DFT results

La<sub>4</sub>BiTe<sub>3</sub> (R-3m, rhombohedral) by r2SCAN+rVV10 → unscreened plasma energy of free electrons 3.90 eV, least unscreened plasma energy over polarisations 3.53 eV, lowest plasmon 10.42 eV, sunlight absorbed by an opaque piece 59 %, daylight through a 10 nm film 58 %, width of hyperbolic range 0.00 eV
α-PtO<sub>2</sub> (P6<sub>3</sub>mc, hexagonal), V<sub>O</sub>, position 2a, x/a = 0, y/b = 0, z/c = 0.11 by hybrid DFT (HSE06) → transition level above valence band (0/-1) 2.18 eV, transition level below conduction band (0/-1) 0.86 eV, transition level above valence band (-1/-2) 2.89 eV, transition level below conduction band (-1/-2) 0.15 eV
ordered InP<sub>0.75</sub>Sb<sub>0.25</sub> (I-42m, tetragonal) by r2SCAN+SOC (remark: doubtful: it includes the strain energy of another functional's geometry) → energy of formation -0.32 eV per atom
B<sub>2</sub>F<sub>4</sub> (P2<sub>1</sub>/c, monoclinic) by r2SCAN+rVV10 → energy above hull 137 meV/atom, cohesive energy 5.23 eV/atom, density 2.27 g/cm³ [measured: B2F4 (monoclinic, P21/c): density 1.92 g/cm³ (calculated from unit cell)]
TiRhZn<sub>6</sub> (P-6m2, hexagonal) by DFT (r2SCAN) → mean interband ε2 from 800 to 2500 nm 33
Cs<sub>2</sub>TeF<sub>6</sub> (P6<sub>3</sub>mc, hexagonal) by DFT (r2SCAN) → mean electron mass 1.50 electron masses
CaGe(SO<sub>4</sub>)<sub>3</sub> (R3c, rhombohedral) by DFT (r2SCAN) → vibrational free energy (50 K) 97 meV/atom, vibrational free energy (100 K) 95 meV/atom, vibrational free energy (200 K) 87 meV/atom, vibrational free energy (298 K) 74 meV/atom, vibrational free energy (600 K) 1 meV/atom, vibrational free energy (1000 K) -146 meV/atom
MgRu<sub>2</sub>Si<sub>2</sub> (I4/mmm, tetragonal) by DFT (r2SCAN) → plasma frequency 3.03 eV, rms Fermi velocity 5.51 ×10⁵ m/s, resistivity times mean free path 31.3 ×10⁻¹⁶ Ω m², lowest plasma frequency 2.57 eV, highest plasma frequency 3.24 eV, resistivity times mean free path along best axis 26.2 ×10⁻¹⁶ Ω m²
Pt<sub>3</sub>Ge<sub>2</sub>Si<sub>2</sub> (C2/m, monoclinic) by DFT (r2SCAN) → calculated band gap 0.00 eV
PSF<sub>3</sub> (Pmn2<sub>1</sub>, orthorhombic), P = 1.5 GPa by PBEsol+D3 (remark: without LO-TO splitting) → top optical phonon 921 cm⁻¹
Sc<sub>3</sub>Ir<sub>2</sub>CoSn<sub>3</sub> (P-62m, hexagonal), V<sub>Sc</sub> (q = 0), simulation box of 27 atoms by hybrid DFT (HSE06) → density of states within about 0.4 eV of the Fermi level 0.358 states/eV per atom, spin polarisation near the Fermi level 3.29 %, net spin moment of the cell 3.671 μB, largest spin moment on one atom 1.683 μB
La<sub>2</sub>SnSe<sub>4</sub> (C2/m, monoclinic) by r2SCAN+rVV10 → elastic constant (C11) 39.5 GPa, elastic constant (C12) 26.4 GPa, elastic constant (C13) 29.8 GPa, elastic constant (C22) 81.6 GPa, elastic constant (C23) 37.9 GPa, elastic constant (C33) 85.7 GPa
In<sub>2</sub>GaP<sub>2</sub>Sb (Cm, monoclinic), (010)-oriented surface, d<sub>slab</sub> = 4.2 Å by DFT-PBEsol → surface electron affinity 3.67 eV
Ca2BiF (P21/c), interstitial Bi, in the growth that favours it most by r2SCAN+rVV10 with HSE06 band edges → formation energy with Fermi level at valence band top (charge +3) 1.58 eV, formation energy with Fermi level at valence band top (charge +2) 1.45 eV, formation energy with Fermi level at valence band top (charge +1) 1.49 eV, formation energy with Fermi level at valence band top (charge 0) 2.08 eV, formation energy with Fermi level at valence band top (charge -1) 2.68 eV
Sc<sub>4</sub>BBr<sub>3</sub>Cl<sub>2</sub> (C2/m, monoclinic) by DFT (r2SCAN) → interband ε2 (3 eV) 2.6, interband ε2 (5 eV) 2.4
HfTaO<sub>3</sub>N (P2<sub>1</sub>, monoclinic) by DFT (r2SCAN) → elastic constant (C46) -5.9 GPa